compound; symmetry; system; method; remark; result
RuIrZnGe; F-43m; -; DFT-r2SCAN; -; theoretical bandgap 0.00 eV
orthorhombic SiSe2; Ibam; -; r2SCAN+rVV10; -; "Si root mean square displacement (1D RMSD) at 298 K 0.145 Å; Se root mean square displacement (1D RMSD) at 298 K 0.163 Å"
K2Cu(SeO4)2·6H2O; P21/c, #14; -; r2SCAN+U+rVV10; -; "shear elastic modulus 11 GPa; elastic modulus (E) 28 GPa"
BaZrPd2Sb2; P-3m1, #164; +3% biaxial strain parallel to (0001), zero out-of-plane strain; PBEsol+DMFT; -; "largest screened d-shell local moment in the paramagnetic phase 0.007 μ_B; largest equal-time local magnetic moment of any d shell 0.688 μ_B; QP mass enhancement 1.007"
NaLi2CuS2; Ibam; -; DFT-r2SCAN; -; "shortest Cu–S distance 2.17 Å; shortest Li–S distance 2.41 Å; shortest Na–S distance 2.73 Å"
Li4Cu3CrO8; R-3m, #166; -; DFT-r2SCAN; -; "average spin moment m_s per Cu site including the moments it induces 1.83 μ_B; average spin moment m_s per Cr site including the moments it induces 2.58 μ_B"
ordered Ga0.5Al1.5O3; R-3, #148; Mg substituting for Ga; r2SCAN with HSE06 band edges; further charges may be stable; "number of unpaired electrons in the 0 charge state 1; number of unpaired electrons in the -1 charge state 0.00"
alpha-Al2O3; R-3c, #167; Al-site vacancy adjacent to F substituting for O; PBE0; "the host may rearrange around F_O–v_Al(+2); the host may rearrange around F_O–v_Al(+1)"; charge-state transition level (+2/+1) referenced to the VBM 1.09 eV
YMnGa; P4/nmm; -; DFT-r2SCAN; -; B_0 72 GPa
InTaS2; P-6m2; -; DFT-r2SCAN; -; "In root mean square displacement (1D RMSD) at 298 K 0.170 Å; Ta root mean square displacement (1D RMSD) at 298 K 0.068 Å; S root mean square displacement (1D RMSD) at 298 K 0.076 Å"
Ca2Zn7Al; P-4m2; (111) surface; DFT-PBEsol; perhaps lowered by a distortion; surface energy σ 1.03 J/m²
cubic CdSe(110)/trigonal Te(10-10), coincidence cell 2; -; -; r2SCAN+rVV10; -; "ideal work of separation 0.220 J/m²; shortest nearest-neighbor distance across the interface 3.23 Å; dipole-induced potential shift at the interface 0.205 eV"
VMnFe2; P4/mmm, #123; -; DFT-r2SCAN; -; "mean net atomic charge of V from Bader analysis 0.82 e; mean net atomic charge of Mn from Bader analysis 0.13 e; mean net atomic charge of Fe from Bader analysis -0.48 e"
MnP-type RhSb; -; -; DFT-r2SCAN; -; "frequency-pressure slope of the highest phonon mode 2.5 cm-1/GPa; γ_i of the highest-frequency mode 1.70; lowest mode Grüneisen parameter γ_i, excluding modes below 50 cm-1 0.9; bulk modulus 145 GPa"
Nb4PtZn2; Cmmm, #65; -; DFT-r2SCAN; -; net magnetization 0.00 μ_B/atom
Na3GaNp3S8; R-3m, #166; -; DFT-r2SCAN; -; formation energy from the elements -1.64 eV/atom